ε-tricobalt nitride was studied in MACE-MPA-0 (machine-learned potential), where its unit-cell volume (8 atoms) equals 75.36 Å³. Within OFR2, Rb2PdF3Br (Amm2, orthorhombic) is found to have a conventional cell volume of 306.0 Å³ and a number of formula units Z of 2. Within PBEsol, Na2CdGeSe2Te2 (Fmm2, orthorhombic) is found to have a unit cell volume of 1022 Å³ and a number of atoms in the cell of 32. TiRuNi3Ga3 (Amm2) was studied in MACE-MPA-0 (machine-learned potential), where its unit cell volume (16 atoms) equals 208.8 Å³. the rhodium platinum oxide RhPtO2 (R-3m, rhombohedral) was studied in HSE12s, where its unit-cell volume (hexagonal axes, 12 atoms) equals 139.4 Å³. Within PBEsol, intermetallic Mg4ScAg5 (P4/mmm, tetragonal) is found to have a cell volume V (Z = 1) of 180.3 Å³. Sr4Bi2O (P21/c) was studied in r2SCAN, where its conventional cell volume (Z = 4) equals 946.1 Å³. Within r2SCAN, Ti3VC2N2 (C2/m) is found to have a unit cell volume of 152.5 Å³ and a number of formula units Z of 2.